Calculated properties

crystal & symmetry & theory & calculated band gap including spin-orbit coupling [eV] \\
\hline
monoclinic Sr2HfZrAs4 & P2/m & r2SCAN meta-GGA & 0.00 \\
orthorhombic Au2Zn3 & Fdd2 & r2SCAN meta-GGA & 0.00 \\